DFT results

HSE06 predicts that Sn_Si–Na_i in low quartz (silicon(IV) oxide) has a net spin moment at charge 0 of 1 μB.

HSE06 gives ordered AlP0.25As0.5Sb0.25 (I-4) (cell parameters taken from Ga4PAs2Sb) a theoretical direct gap Eg,dir of 1.740 eV.

HSE06+SOC predicts that conduction-band electrons in lithium niobite (R3m) has a S (900 K, doping 1e+18 cm⁻³) of -859 uV/K, a S (900 K, doping 1e+19 cm⁻³) of -661 uV/K, a S (900 K, doping 1e+20 cm⁻³) of -463 uV/K and a S (900 K, doping 1e+21 cm⁻³) of -266 uV/K.

r²SCAN gives CoNiZnGe (F-43m) a ΔHf of -0.13 eV per atom.

r2SCAN+rVV10 gives Sn3TeSe8 (R-3m) (at 600 K) a median speed of heat-carrying phonons along the highest-κ direction of 1.7 km/s and a median τ of heat-carrying phonons along the κ_max direction of 8.0 ps.

r²SCAN predicts that the potassium sodium scandium fluoride KNaScF5 (C2/c) has an electron density-of-states effective mass of 1.1 mₑ, an effective density of states in the conduction band at 300 K of 3e+19 per cm³, a CB1–CB2 separation of 0.10 eV, a valence-band hole effective mass of 18 mₑ, a hole density-of-states effective mass of 23 mₑ and an effective density of states at the valence band edge at 300 K of 2.7e+21 per cm³.

r²SCAN predicts that La4NiGa intermetallic (C2/c) has a V/N of 29.4 Å^3/atom.

r2SCAN+rVV10 gives TiAl(101) on Si-ended W5Si3(110) (W5Si3 structure) (remark: this method failed its lab check) a separation work of 3.50 J m⁻², a work of adhesion (capped at twice the metal surface energy) of 3.50 J m⁻² and a Young contact angle θY of 45 deg.

AMSET without the carriers' screening of phonons (r2SCAN's bands fitted to HSE06's, with spin-orbit coupling) gives BiNb3SbTe5 (Fmm2) (temperature: 600, bands: hse06, carriers: holes, doping: 19) an AMSET-predicted Seebeck coefficient α at nh = 10¹⁹ cm⁻³ and T = 600 K of 448 uV/K.

r2SCAN+U gives the radium cobalt oxide Ra3CoO5 (I4/mcm) an in-plane electron effective mass m*ab of 2.7 mₑ.

r²SCAN predicts that HfZnAl2 intermetallic (Cmcm) has a B0 of 112 GPa.

r²SCAN gives the (100) surface of L10 iron platinum (Pt-terminated, with Fe beneath) a work function of 4.64 eV.

r2SCAN+rVV10 predicts that the barium silver uranium sulfide Ba2Ag3US6 (C2/m) has a ΔHf of -1.34 eV per atom.

r2SCAN+rVV10 predicts that CuInGeSe4 (I-4) (at T = 600 K) has a phonon frequency at which cumulative κ_lat reaches 50% of the total of 32 1/cm and a phonon frequency at which cumulative κ_lat reaches 90% of the total of 55 1/cm.

r²SCAN predicts that La2Ag2Al3 intermetallic (C2/m) has a lanthanum electric field gradient (Vzz) of 5.91 ×10²¹ V/m², a lanthanum electric field gradient (EFG) asymmetry parameter of 0.66, a La quadrupolar coupling constant CQ (absolute value) of 29.4 MHz, a La NQR frequency ν_NQR (highest line) of 6.02 MHz, a silver electric field gradient (Vzz) of -3.45 ×10²¹ V/m² and a silver electric field gradient (EFG) asymmetry parameter of 0.14.

r²SCAN predicts that the palladium copper silicide Pd2Cu5Si (Pbam) has an interband imaginary permittivity ε″ at 3 eV of 9.4 and an interband imaginary permittivity ε″ at 5 eV of 5.8.